Task: estimate the r2SCAN + SOC result for holes in Li2UO4 (space group Pnma).
Answer: Seebeck coefficient at 600 K (doping 1e+18 per cm³) 786 μV/K, Seebeck coefficient at 600 K (doping 1e+19 per cm³) 588 μV/K, Seebeck coefficient at 600 K (doping 1e+20 per cm³) 389 μV/K and Seebeck coefficient at 600 K (doping 1e+21 per cm³) 190 μV/K

Task: estimate the r²SCAN result for Cr5WV6 (space group Cmmm).
Answer: sizes of spin moments (with spin-orbit coupling, W) 0.22 μB and net spin moment (with spin-orbit coupling) 3.13 μB per formula unit

Q: What does r²SCAN give for Rb2Mo(O2)4 (rubidium tetraperoxomolybdate(VI)) (space group P21/c)?
A: The energy above hull is 277 meV/atom, the cohesive energy is 3.89 eV/atom and the density is 3.70 g/cm³.

Q: What does r2SCAN+rVV10 give for chalcopyrite copper indium telluride(110) surface (top layer Te, then CuIn, from the bulk band edges)?
A: The surface electron affinity is 4.31 eV.